Computed values

We ran r2SCAN meta-GGA on rhombohedral SrZn(CO₃)₂ (space group R3̄, No. 148) and found that its unit cell volume (hexagonal axes, 30 atoms) is 346.5 Å³.

When 4H-germanium (space group P6₃/mmc, No. 194) is calculated with PET-OMat-S (machine-learned potential), the cell volume is 191.8 Å³ and the number of atoms in the cell is 8.

When cubic Ag₆Ge₄Si₆P₁₂S (space group I4̄3m, No. 217) is calculated with r2SCAN meta-GGA, the unit cell volume (58 atoms) is 1143 Å³.

When hexagonal ZrBeGe (space group P6₃/mmc, No. 194) is calculated with r2SCAN meta-GGA, the volume of the conventional unit cell (6 atoms) is 90.84 Å³.